First-principles data

With r²SCAN, we obtain for Ta3SnC2 (space group No. 194) a ΔE_hull of 120 meV/atom, a cohesive energy of the solid of 7.53 eV/atom, a density of states at the Fermi level of 0.36 per eV per atom, a band-structure Sommerfeld coefficient γ_band of 5.10 mJ/(mol K²), a crystallographic density Dx of 13.54 g cm⁻³ and a DFT+SOC formation energy of -0.468 eV/atom. With r²SCAN, we obtain for LaPdAuSn2 (space group I-4m2) a ΔE_hull of 65 meV/atom, a cohesive energy of the solid of 4.32 eV/atom, a density of states at the Fermi level of 0.38 per eV per atom, a band-structure Sommerfeld coefficient γ_band of 4.50 mJ/(mol K²), a crystallographic density Dx of 9.48 g cm⁻³ and a DFT+SOC formation energy of -0.732 eV/atom. Calculations on Nb2MnRh5 (space group No. 55) with r²SCAN yield a ΔE_hull of 0.0 meV/atom, a cohesive energy of the solid of 5.95 eV/atom, a density of states at the Fermi level of 0.46 per eV per atom, a band-structure Sommerfeld coefficient γ_band of 8.72 mJ/(mol K²) and a crystallographic density Dx of 10.71 g cm⁻³. With a learned potential, harmonic, on a structure that the potential relaxed and DFT didn't, we obtain for Na2Ge(OH)6 (space group No. 147) an ω_upper/ω_lower of the lowest phonon gap (MLIP, 1 if none) of 1.08, a zero-point vibrational energy (ZPVE) from a machine-learning interatomic potential of 169.7 meV/atom and a vibrational entropy at 298 K from a machine-learning potential of 202 J/(mol K). With r2SCAN, quasi-harmonic to first order, at constant pressure, with the electrons' part, if any, we obtain for ScAlB3 (space group No. 63) a r2SCAN isobaric heat capacity at 300 K of 84.5 J/(mol K). Calculations on TiRhCoGe (space group R3m) (-0.8% biaxial strain in the (0001) plane) with PBEsol+DMFT yield an electronic specific heat coefficient of 36.476 mJ/(mol K²). Calculations on Mg14NbSb (space group No. 187) with r²SCAN yield a ΔE_hull of 106 meV/atom, a cohesive energy of the solid of 2.04 eV/atom, a density of states at the Fermi level of 0.50 per eV per atom, a band-structure Sommerfeld coefficient γ_band of 18.7 mJ/(mol K²), a crystallographic density Dx of 2.63 g cm⁻³ and a DFT+SOC formation energy of 0.022 eV/atom. With r²SCAN, we obtain for Sr4Mg3Ag (space group No. 123) a ΔE_hull of 57 meV/atom, a cohesive energy of the solid of 1.98 eV/atom, a density of states at the Fermi level of 0.79 per eV per atom, a band-structure Sommerfeld coefficient γ_band of 14.96 mJ/(mol K²) and a crystallographic density Dx of 3.16 g cm⁻³. Calculations on Ce2PdPtP2 (space group No. 187) with r²SCAN yield a ΔE_hull of 1 meV/atom, a cohesive energy of the solid of 5.53 eV/atom, a density of states at the Fermi level of 0.50 per eV per atom, a band-structure Sommerfeld coefficient γ_band of 7.08 mJ/(mol K²), a crystallographic density Dx of 8.71 g cm⁻³ and a DFT+SOC formation energy of -1.433 eV/atom. With r2SCAN+rVV10, we obtain for Tl(IO3)3 (space group No. 148) a S_vib(50 K) of 47 J/(mol K), a S_vib(100 K) of 117 J/(mol K), a S_vib(200 K) of 237 J/(mol K), a S_vib(298 K) of 330 J/(mol K), a S_vib(600 K) of 525 J/(mol K) and a S_vib(1000 K) of 682 J/(mol K). Calculations on Ti2Cu3Al(100) surface (space group No. 65) (slab thickness = 4.1 Å) with PBEsol+DMFT yield an electronic specific heat coefficient of 41.322 mJ/(mol K²). With r²SCAN, we obtain for CaY3Pd12 (space group P4/mmm) a ΔE_hull of 13 meV/atom, a cohesive energy of the solid of 4.77 eV/atom, a density of states at the Fermi level of 0.49 per eV per atom, a band-structure Sommerfeld coefficient γ_band of 18.4 mJ/(mol K²) and a crystallographic density Dx of 9.58 g cm⁻³. Calculations on Y5Ir4Sn (space group P4/mmm) with r²SCAN yield a ΔE_hull of 33 meV/atom, a cohesive energy of the solid of 6.08 eV/atom, a density of states at the Fermi level of 0.32 per eV per atom, a band-structure Sommerfeld coefficient γ_band of 7.5 mJ/(mol K²), a crystallographic density Dx of 10.37 g cm⁻³ and a DFT+SOC formation energy of -0.828 eV/atom. With r2SCAN+rVV10, we obtain for glassy Si-Al-Mg-Sr-O-N (cation ratio Si:Al:Mg:Sr = 42:23:23:12, N/(N+O) = 0.44) (remark: a learned potential made the glass) a vibrational entropy (300 K) of 1.74 k_B per atom and a vibrational zero-point energy of 91.6 meV/atom. Calculations on calcium-ferrite-type CaGa2O4 (space group No. 62) with r²SCAN yield a S_vib(50 K) of 3.5 J/(mol K), a S_vib(100 K) of 21.0 J/(mol K), a S_vib(200 K) of 72.1 J/(mol K), a S_vib(298 K) of 119.7 J/(mol K), a S_vib(600 K) of 225.4 J/(mol K) and a S_vib(1000 K) of 310.8 J/(mol K). Calculations on Ca11Au4In9 (space group Cmmm) with r²SCAN yield a ΔE_hull of 2 meV/atom, a cohesive energy of the solid of 3.10 eV/atom, a density of states at the Fermi level of 0.44 per eV per atom, a band-structure Sommerfeld coefficient γ_band of 25.0 mJ/(mol K²), a crystallographic density Dx of 5.95 g cm⁻³ and a DFT+SOC formation energy of -0.684 eV/atom. Calculations on Mg8PtAu2 (space group No. 12) with r²SCAN yield a ΔE_hull of 26 meV/atom, a cohesive energy of the solid of 2.88 eV/atom, a density of states at the Fermi level of 0.33 per eV per atom, a band-structure Sommerfeld coefficient γ_band of 8.6 mJ/(mol K²), a crystallographic density Dx of 6.17 g cm⁻³ and a DFT+SOC formation energy of -0.502 eV/atom. With r2SCAN+rVV10, we obtain for Sr6Bi2AsS (space group P21/c) a ΔE_hull of 102 meV/atom, a cohesive energy of the solid of 3.64 eV/atom, a density of states at the Fermi level of 0.28 per eV per atom, a band-structure Sommerfeld coefficient γ_band of 6.6 mJ/(mol K²), a crystallographic density Dx of 4.78 g cm⁻³ and a DFT+SOC formation energy of -1.336 eV/atom. Calculations on RhCo4Ga5 (space group P4/mmm) with PBEsol+DMFT yield an electronic specific heat coefficient of 20.70 mJ/(mol K²). Calculations on TiNbAlC (space group No. 164) with r²SCAN yield a ΔE_hull of 21 meV/atom, a cohesive energy of the solid of 6.28 eV/atom, a density of states at the Fermi level of 0.26 per eV per atom, a band-structure Sommerfeld coefficient γ_band of 2.48 mJ/(mol K²) and a crystallographic density Dx of 5.25 g cm⁻³. Calculations on Sr2Co3RuGe4 (space group No. 115) with r²SCAN yield a ΔE_hull of 5 meV/atom, a cohesive energy of the solid of 4.36 eV/atom, a density of states at the Fermi level of 0.35 per eV per atom, a band-structure Sommerfeld coefficient γ_band of 8.3 mJ/(mol K²) and a crystallographic density Dx of 6.78 g cm⁻³. With r²SCAN, we obtain for Sr6TiRu2O12 (space group No. 12) a S_vib(50 K) of 32 J/(mol K), a S_vib(100 K) of 128 J/(mol K), a S_vib(200 K) of 328 J/(mol K), a S_vib(298 K) of 487 J/(mol K), a S_vib(600 K) of 815 J/(mol K) and a S_vib(1000 K) of 1073 J/(mol K). With r²SCAN, we obtain for Co17Ni12 (space group No. 217) a ΔE_hull of 100 meV/atom, a cohesive energy of the solid of 4.62 eV/atom, a density of states at the Fermi level of 0.87 per eV per atom, a band-structure Sommerfeld coefficient γ_band of 59.7 mJ/(mol K²) and a crystallographic density Dx of 9.01 g cm⁻³. Calculations on RuAsTe (space group No. 14) with r²SCAN yield a S_vib(50 K) of 5.7 J/(mol K), a S_vib(100 K) of 25.8 J/(mol K), a S_vib(200 K) of 63.9 J/(mol K), a S_vib(298 K) of 90.9 J/(mol K), a S_vib(600 K) of 141.3 J/(mol K) and a S_vib(1000 K) of 179.1 J/(mol K). With r²SCAN, we obtain for Ba2In3Ge (space group No. 25) a ΔE_hull of 45 meV/atom, a cohesive energy of the solid of 3.13 eV/atom, a density of states at the Fermi level of 0.40 per eV per atom, a band-structure Sommerfeld coefficient γ_band of 5.70 mJ/(mol K²) and a crystallographic density Dx of 5.65 g cm⁻³. Calculations on LaPtInGa2 (space group No. 129) with r²SCAN yield a ΔE_hull of 0.0 meV/atom, a cohesive energy of the solid of 4.41 eV/atom, a density of states at the Fermi level of 0.38 per eV per atom, a band-structure Sommerfeld coefficient γ_band of 4.55 mJ/(mol K²), a crystallographic density Dx of 9.06 g cm⁻³ and a DFT+SOC formation energy of -0.870 eV/atom. Calculations on Pd6Sn2Sb (space group No. 189) with r²SCAN yield a ΔE_hull of 0.0 meV/atom, a cohesive energy of the solid of 4.24 eV/atom, a density of states at the Fermi level of 0.22 per eV per atom, a band-structure Sommerfeld coefficient γ_band of 4.68 mJ/(mol K²), a crystallographic density Dx of 10.73 g cm⁻³ and a DFT+SOC formation energy of -0.494 eV/atom. With r²SCAN, we obtain for CeAuGe (space group P63/mmc) a ΔE_hull of 5 meV/atom, a cohesive energy of the solid of 4.66 eV/atom, a density of states at the Fermi level of 0.20 per eV per atom, a band-structure Sommerfeld coefficient γ_band of 1.44 mJ/(mol K²), a crystallographic density Dx of 9.72 g cm⁻³ and a DFT+SOC formation energy of -0.920 eV/atom. With r2SCAN+rVV10, we obtain for Rb3AsSe4 (space group No. 62) a S_vib(50 K) of 81.6 J/(mol K), a S_vib(100 K) of 175.2 J/(mol K), a S_vib(200 K) of 296.0 J/(mol K), a S_vib(298 K) of 371.2 J/(mol K), a S_vib(600 K) of 508.0 J/(mol K) and a S_vib(1000 K) of 609.6 J/(mol K). With r²SCAN, we obtain for HfZrTiNiPd3As4 (space group No. 6) a ΔE_hull of 18 meV/atom, a cohesive energy of the solid of 4.94 eV/atom, a density of states at the Fermi level of 0.10 per eV per atom, a band-structure Sommerfeld coefficient γ_band of 2.6 mJ/(mol K²), a crystallographic density Dx of 8.81 g cm⁻³ and a DFT+SOC formation energy of -0.829 eV/atom. With r²SCAN, we obtain for Ca2RhN2 (space group I4/mmm) a ΔE_hull of 55 meV/atom, a cohesive energy of the solid of 4.56 eV/atom, a density of states at the Fermi level of 0.56 per eV per atom, a band-structure Sommerfeld coefficient γ_band of 6.55 mJ/(mol K²) and a crystallographic density Dx of 4.43 g cm⁻³. With r²SCAN, we obtain for CrCu3Au12 (space group No. 123) a ΔE_hull of 23 meV/atom, a cohesive energy of the solid of 3.54 eV/atom, a density of states at the Fermi level of 0.31 per eV per atom, a band-structure Sommerfeld coefficient γ_band of 11.7 mJ/(mol K²), a crystallographic density Dx of 16.54 g cm⁻³ and a DFT+SOC formation energy of -0.040 eV/atom.